Computed values

Formula, Space group, System, Theory, Remark, Result
CoNi4Cu3, P2/m, -1% biaxial strain in the (001) plane, PET-OMat-S (machine-learned potential), -, volume 11.0 Å3/atom
tetragonal MgNa2S4Sn, #82, -, r2SCAN, -, elastic-constant Debye temperature TD 215.0 K
eta-trimanganese dinitride, -, "(101) surface plane, t_film = 10.9 Å", r2SCAN, not the ground state, average nearest-neighbor distance 1.966 Å; film thickness measured between the outermost atomic centers 10.22 Å; shortest nearest-neighbor distance 1.899 Å
monoclinic CdHg2S4Zn, #8, "[100] axis strained by -1.5%, remaining dimensions unchanged", r2SCAN, -, lowest ω_opt(Γ) (< 0 if imaginary) 18.22 1/cm
orthorhombic CrFeRb2Se4, #70, -, r²SCAN+rVV10, -, average electron effective mass 2.40 m_0
cubic PdS4Zr2, #227, -, r2SCAN, -, ε1 at 633 nm 3.3; imaginary relative permittivity (2nk) at 633 nm 15
P-copper tungsten sulfide, -, positive charge carriers (holes), r²SCAN + spin-orbit coupling, -, "Seebeck coefficient (1e+18 cm⁻³ doping, 900 K) 771 uV/K; Seebeck coefficient (1e+19 cm⁻³ doping, 900 K) 577 uV/K; Seebeck coefficient (1e+20 cm⁻³ doping, 900 K) 380 uV/K; Seebeck coefficient (1e+21 cm⁻³ doping, 900 K) 189 uV/K"
triclinic Bi3IrO7, #2, -, r2SCAN, -, shear elastic modulus 54.1 GPa; Young's modulus 135 GPa; Poisson's ratio 0.25; calculated density 9.69 g/cc; bulk modulus 80.6 GPa; universal anisotropy index A^U 0.85